Simulation summary

YAuSnTe3 (P21/m)
functional: r²SCAN+rVV10
EFG Vzz (Y): -1.24 ×10²¹ V/m²
ηQ(Y): 0.82
EFG Vzz (Sn): -6.68 ×10²¹ V/m²
ηQ(Sn): 0.68

Sr3BN3 (110) surface (P4/mmm)
functional: the study of adsorption in HSE06 (starting from r²SCAN+rVV10's structures)
hybrid-DFT (HSE06) adsorption energy for *O: 0.32 eV
hybrid-DFT (HSE06) adsorption energy for *S: -1.82 eV
difference in adsorption energies (O minus S) at the HSE06 level: 2.14 eV

GaBi (P21/m)
functional: r²SCAN+rVV10
worst-axis ρ0λ: 22.8 ×10⁻¹⁶ Ω m²

Mg2P2Se6 (R-3), Br on Se's site, in the growth that favours it most
functional: r²SCAN+rVV10 with HSE06 band edges
energy of defect formation with the Fermi level at the gap centre: 1.35 eV

LuOBr, sheet, two layers, turned 180°, Br over O
functional: r²SCAN+D4
EA: 3.2 eV

WSeS (P-6m2), Nb on W's site, site 1a at 0 0 0, in the growth that favours it most
functional: r²SCAN+rVV10 with HSE06 band edges
remark: further charges may be stable
energy of defect formation with the Fermi level at the gap centre: -0.34 eV

ScCu3 (Pm-3n)
functional: r2SCAN
interband part of Im ε(ω) at a photon energy of 3 eV: 11
interband part of Im ε(ω) at a photon energy of 5 eV: 11

HfTiZnAl (P4mm)
functional: r2SCAN
formation energy per atom: -0.3 eV/atom

C10H10F6O (P-1)
functional: r²SCAN+rVV10
E_above_hull: 284 meV/atom
cohesive energy: 4.64 eV/atom
density: 1.77 g/cm^3

FeOCl-type ZrNI
functional: HSE06
calculated band gap Eg: 2.2 eV

Ti11Co4Ga9 (Cmmm)
functional: r2SCAN
EFG Vzz (Co): 5.80 ×10²¹ V/m²
ηQ(Co): 0.08
unsigned quadrupole coupling constant (QCC) of Co: 58.9 MHz
position of the highest-frequency peak in the cobalt NQR spectrum: 12.6 MHz

PdGe2O6 (P-31m)
functional: r2SCAN
shear elastic modulus: 133 GPa
tensile modulus: 334 GPa

Cu2GaAlSe2S2 (C2), at 600 K
functional: r2SCAN
force from third-order IFCs as % of that from second-order IFCs at classical thermal displacements: 29
percentage contribution of four-phonon processes to the scattering of heat-carrying phonons: 22
tunnelling contribution as a percentage of thermal conductivity: 6

SrGeS2 (R-3m)
functional: LDA
remark: doubtful: it includes the strain energy of another functional's geometry
formation energy per atom: -1.2 eV/atom

Cd3SnS2Te2 (P3m1), under 6 GPa
functional: PET-OMat-S (machine-learned potential)
lowest optical phonon frequency at Γ (imaginary shown as negative): -31.06 1/cm

ScHfAg (001) surface (Pnma), thickness t = 12.1 Å
functional: PBEsol
surface energy per unit area: 2.2 J/m²